Simulation summary

| Formula | Space group | Theory | Result |
|---|---|---|---|
| Cd4S3Se | Pmn21 | r²SCAN | unit-cell volume 420.7 Å³; number of formula units Z 2 |
| fluorite-type PtGa2 | Fm-3m | rSCAN | unit-cell volume 208.4 Å³; number of atoms in the cell 12 |